| Crystal | Symmetry | Theory | Result |
|---|---|---|---|
| Ta6RhPd | Pm-3 | r2SCAN | density of states at the Fermi level with spin-orbit coupling 0.66 per eV per atom |
| Sc2Mg2Au3Zn | P-4m2 | r2SCAN | density of states at the Fermi level with spin-orbit coupling 0.49 per eV per atom |
| SrIrO3 | P63/mmc | r2SCAN | density of states at the Fermi level with spin-orbit coupling 0.37 per eV per atom |
| Sr6CuAu2 | Pnnm | r2SCAN | density of states at the Fermi level with spin-orbit coupling 0.60 per eV per atom |
| tetragonal Cu3MgSr2Sb4 | P-4m2, No. 115 | r2SCAN | density of states at the Fermi level with spin-orbit coupling 0.09 per eV per atom |
| tetragonal Sn2Al2Ra | I4/mmm, No. 139 | r2SCAN | density of states at the Fermi level with spin-orbit coupling 0.29 per eV per atom |
| GdPtGe2 | Immm | r2SCAN | density of states at the Fermi level with spin-orbit coupling 0.26 per eV per atom |
| orthorhombic PdLa2Te | Cmcm, No. 63 | r2SCAN+rVV10 | density of states at the Fermi level with spin-orbit coupling 0.67 per eV per atom |
| orthorhombic Sb3As | Pmm2, No. 25 | r2SCAN+rVV10 | density of states at the Fermi level with spin-orbit coupling 0.09 per eV per atom |
| cubic PdBiSe | F-43m, No. 216 | r2SCAN | density of states at the Fermi level with spin-orbit coupling 0.34 per eV per atom |
| cubic BiAuPt | F-43m, No. 216 | r2SCAN | density of states at the Fermi level with spin-orbit coupling 0.42 per eV per atom |
| orthorhombic SnCuPt2 | Pmmn, No. 59 | r2SCAN | density of states at the Fermi level with spin-orbit coupling 0.30 per eV per atom |
| tetragonal In3Pt4Sr2Ge | P-4m2, No. 115 | r2SCAN | density of states at the Fermi level with spin-orbit coupling 0.44 per eV per atom |
| MoFe5Pt6 | Immm | r2SCAN | density of states at the Fermi level with spin-orbit coupling 0.55 per eV per atom |
| tetragonal AlPt3 | P4/mbm, No. 127 | r2SCAN | density of states at the Fermi level with spin-orbit coupling 0.53 per eV per atom; cohesive energy per atom with spin-orbit coupling (SOC) 5.46 eV per atom |
| hexagonal Pb3Zr5Si | P63/mcm, No. 193 | r2SCAN | density of states at the Fermi level with spin-orbit coupling 0.59 per eV per atom |
| tetragonal WTi | P4/nmm, No. 129 | r2SCAN | density of states at the Fermi level with spin-orbit coupling 0.84 per eV per atom; cohesive energy per atom with spin-orbit coupling (SOC) 6.10 eV per atom |
| tetragonal VNb5Ta4 | P4/mmm, No. 123 | r2SCAN | density of states at the Fermi level with spin-orbit coupling 1.31 per eV per atom; cohesive energy per atom with spin-orbit coupling (SOC) 6.63 eV per atom |
| tetragonal In2Cu2PtNiZr2 | P-4m2, No. 115 | r2SCAN | density of states at the Fermi level with spin-orbit coupling 0.36 per eV per atom |
| Pd2AuZn3 | P4/mmm | r2SCAN | density of states at the Fermi level with spin-orbit coupling 0.28 per eV per atom |
| full-Heusler Pd2YSb | - | r2SCAN | density of states at the Fermi level with spin-orbit coupling 0.30 per eV per atom |
| ThCo2GeC | Cmcm | r2SCAN | density of states at the Fermi level with spin-orbit coupling 0.53 per eV per atom |
| YIr4Si2 | P42/mnm | r2SCAN | density of states at the Fermi level with spin-orbit coupling 0.45 per eV per atom; cohesive energy per atom with spin-orbit coupling (SOC) 6.41 eV per atom |
| orthorhombic Os3MgB4 | Cmcm, No. 63 | r2SCAN | density of states at the Fermi level with spin-orbit coupling 0.30 per eV per atom; cohesive energy per atom with spin-orbit coupling (SOC) 6.47 eV per atom |